Compound  Symmetry  Theory  Unit cell volume (Z = 1) [Å³]
CdZn2SeTe2  P2  SCAN+rVV10  151.3